DFT results

crystal & space group & functional & conventional cell volume [Å³] & number of formula units Z \\
\hline
triclinic As1 In1 K1 & P-1 & HSE06 & 188.1 & 2 \\